crystal & space group & functional & lowest optical phonon at the zone centre (negative if imaginary) [cm⁻¹] & mean linear thermal expansion coefficient at 300 K [10⁻⁶/K] & mean Grüneisen parameter at 300 K & heat capacity at constant pressure at 300 K [J/(mol K)] & entropy at 298.15 K [J/(mol K)] & experiment \\
\hline
BaSrAuAs & F-43m & DFT (r2SCAN) & 60.18 & 18.20 & 1.699 & 101.00 & 200.84 & - \\
monoclinic ordered Sn$_{0.25}$Si$_{0.75}$ & P2/m, no. 10 & DFT (PBEsol) & 43.10 & 3.827 & 0.555 & 21.43 & 25.35 & - \\
cubic Ta$_3$Te & Pm$\bar{3}$n, no. 223 & PET-OMAD-S (machine-learned potential) & 93.03 & 8.588 & 2.157 & 97.80 & 152.08 & - \\
cubic Al$_3$Ta & Pm$\bar{3}$m, no. 221 & DFT (PBEsol) & 198.3 & 11.56 & 1.898 & 92.80 & 110.32 & Al3Ta (I4/mmm): linear thermal expansion coefficient = 11.7 10⁻⁶/K \\